Calculated properties

We ran r2SCAN+rVV10 on Au₂(SeO₃)₂(SeO₄) [Cmc2₁, no. 36] and found that its energy difference ΔE (non-polar reference minus polar structure) is 289 meV/atom.